PbBiO$_2$At (I4mm, tetragonal) was studied in r²SCAN, where its V$_{zz}$(O) equals 4.62 ×10²¹ V/m², its EFG asymmetry parameter η at the O site equals 0.41, its O quadrupolar coupling magnitude equals 2.86 MHz, its frequency of the uppermost O NQR line equals 0.831 MHz, its V$_{zz}$(At) equals 25.4 ×10²¹ V/m² and its EFG asymmetry parameter η at the At site equals 0.00.

Within r²SCAN, the Sr-Pd-Pt-Ga compound Sr$_2$PdPtGa$_4$ (Amm2, orthorhombic) is found to have a V$_{zz}$(Pd) of 6.68 ×10²¹ V/m², an EFG asymmetry parameter η at the Pd site of 0.14, a Pd quadrupolar coupling magnitude of 107 MHz and a frequency of the uppermost Pd NQR line of 31.9 MHz.

the Ba-Sr-In compound Ba$_4$SrIn (P4/mmm, tetragonal) was studied in r²SCAN, where its V$_{zz}$(Sr) equals -2.15 ×10²¹ V/m², its EFG asymmetry parameter η at the Sr site equals 0.00, its Sr quadrupolar coupling magnitude equals 15.9 MHz, its frequency of the uppermost Sr NQR line equals 2.65 MHz, its V$_{zz}$(In) equals -6.23 ×10²¹ V/m² and its EFG asymmetry parameter η at the In site equals 0.00.

Sr2PdGe (Amm2) was studied in r²SCAN, where its V$_{zz}$(Pd) equals -15.3 ×10²¹ V/m², its EFG asymmetry parameter η at the Pd site equals 0.04, its Pd quadrupolar coupling magnitude equals 245 MHz, its frequency of the uppermost Pd NQR line equals 73.4 MHz, its V$_{zz}$(Ge) equals 3.74 ×10²¹ V/m² and its EFG asymmetry parameter η at the Ge site equals 0.40.